At the r2SCAN+U on a learned potential's paths level, Sr vacancy hopping in Sr2FeTaO6 (P2_1/c) (ion charge: 2, path: the easiest that leads in all three directions) shows an energy barrier for 3D migration of 3.53 eV.
According to r2SCAN on a learned potential's paths, Zn hopping between interstitial positions in Ba3ZnSb2O9 (P6_3/mmc) (ion charge: 2, path: the easiest that leads in all three directions) has an energy barrier for 3D migration of 0.75 eV.